Computed values

When KCa4(BO3)3 (space group Ama2) is calculated with r²SCAN, the largest Pockels coefficient is 1.15 pm/V, the largest n3r is 6.04 pm/V and the largest n3r over the permittivity along the field is 0.56 pm/V. When monoclinic Ag2MgSiSe3S (space group #8) is calculated with r²SCAN, the largest Pockels coefficient is 2.15 pm/V, the largest n3r is 32.8 pm/V and the largest n3r over the permittivity along the field is 3.84 pm/V. We ran r²SCAN on hexagonal Na6ZnS4 (space group #186) and found that its largest Pockels coefficient is 3.05 pm/V, its largest n3r is 21.2 pm/V and its largest n3r over the permittivity along the field is 2.60 pm/V. We ran r²SCAN and r²SCAN+rVV10 on trigonal W3Se2S4 (space group #156) and found that its largest Pockels coefficient is 0.65 pm/V, its largest n3r is 7.98 pm/V and its largest n3r over the permittivity along the field is 1.46 pm/V. We ran r²SCAN on rhombohedral Bi2MgHfO6 (space group #146) and found that its largest Pockels coefficient is 18.6 pm/V, its largest n3r is 218 pm/V and its largest n3r over the permittivity along the field is 6.84 pm/V.